Simulation summary

Within r2SCAN meta-GGA, In3AgLa2 in #156 is found to have a Re(ε) at 633 nm of 1.9 and a dielectric loss factor ε″ at 633 nm wavelength of 27.